Simulation summary

FePdP [Pnma] (double counting: fixed, kelvin: 600) was studied in PBEsol+DMFT at 600 K with a fixed double counting, where its share of the density of states projected onto magnetic ions at the poorer gap edge in dynamical mean-field theory (0 if there is no gap or a wide band sets it) equals 0.0 %. Within PBEsol+DMFT at 600 K, TiVO₄ [#65] (double counting: following, kelvin: 600) is found to have a share of the density of states projected onto magnetic ions at the poorer gap edge in dynamical mean-field theory (0 if there is no gap or a wide band sets it) of 76 %.